[PET-MAD-S 1.6 (machine-learned potential)] La4PTe3 [C2/m, #12]: conventional cell volume (Z = 2) = 516.2 Å³, volume per atom = 32.26 Å³
[r2SCAN] Na4MgNp3N8 (sodium magnesium neptunium nitride) [R-3m, #166]: volume of the conventional unit cell (hexagonal axes, 48 atoms) = 664.8 Å³
[MACE-MPA-0 (machine-learned potential)] Nb-Ni-Au compound Nb8Ni3Au [C2/m, #12]: volume of the conventional unit cell = 390.4 Å³, number of formula units Z = 2
[PBEsol] Zn2InScO5 (zinc indium scandium oxide) [P6_3/mmc, #194]: cell volume V = 225.1 Å³, number of atoms in the cell = 18